formula & symmetry & case & functional & remark & result \\
\hline
K2HoScS4 & P2/m & - & r2SCAN shifted to the HSE06 gap & 4f levels left out & onset of direct absorption at 1 per μm 3.71 eV; calculated onset above band gap 0.74 eV; onset of direct absorption at 10 per μm 3.84 eV; direct absorption at 589 nm 0.00 per μm; efficiency of an ideal solar cell 0.5 μm thick by direct absorption 1.2 % \\
Bi5Nb3O15 & Pnc2 & point defect Va(O), direct coordinates 0.48 0.25 0.36, Wyckoff symbol 4c & hybrid DFT (HSE06) & further charges may be stable; The perfect crystal gains by a distortion that a defect or a carrier set off in another calculation, so it is probably unstable at 0 K, and these numbers are for the undistorted form & transition level above valence band (+2/+1) 2.54 eV; transition level below conduction band (+2/+1) 0.01 eV; transition level above valence band (+1/0) 2.56 eV; transition level below conduction band (+1/0) 0.00 eV \\
FO10Rb2ScSi4 & I4/m & n-type carriers & HSE06+SOC & - & Seebeck coefficient at 900 K (doping 1e+18 per cm³) -574 μV/K; Seebeck coefficient at 900 K (doping 1e+19 per cm³) -377 μV/K; Seebeck coefficient at 900 K (doping 1e+20 per cm³) -194 μV/K \\
NiPd2Fe & P4/mmm & +2% biaxial strain in the (001) plane, other dimensions held & hybrid DFT (HSE06) & - & calculated band gap 0.00 eV \\
Pm-3m Ti3AlN(110) on Pa-3 MgTe2(110) & - & - & r2SCAN+rVV10 & this method failed a lab check: work of separation & work of separation 3.25 J/m² \\
GaLaSi2 & P-3m1 & - & DFT (r2SCAN) & - & field gradient Vzz (La) 0.10 ×10²¹ V/m²; field gradient's asymmetry (La) 0.00; quadrupole coupling size (La) 0.484 MHz; highest NQR line (La) 0.104 MHz; field gradient Vzz (Ga) 1.14 ×10²¹ V/m²; field gradient's asymmetry (Ga) 0.00 \\
Mg3ZnO4 & C2/m & at 6 GPa & hybrid DFT (HSE06) & - & calculated band gap 5.40 eV \\
CaGeS4Sr & P2_1/m & valence-band holes & r2SCAN+SOC & - & highest power factor over relaxation time (300 K) 9.4 ×10¹⁰ W/(m K² s); highest power factor over relaxation time (600 K) 19 ×10¹⁰ W/(m K² s); highest power factor over relaxation time (900 K) 24 ×10¹⁰ W/(m K² s) \\
Ba5OS4 & I4 & - & r2SCAN+rVV10 & - & distance to the next valence band 0.00 eV \\
CuAu-ordered AlAs2Ga & P-4m2 & - & DFT (PBEsol) & without LO-TO splitting & highest zone-center phonon 367 cm-1 \\
Cl8Cs3PbTl3 & R-3m & - & r2SCAN+rVV10 & - & volume 38.2 Å³/atom \\
Ca2La2PdPt2 & C2/m & - & DFT (r2SCAN) & - & mean Bader basin volume (Ca) 17.4 Å³; mean Bader basin volume (La) 25.2 Å³; mean Bader basin volume (Pd) 38.5 Å³; mean Bader basin volume (Pt) 38.3 Å³ \\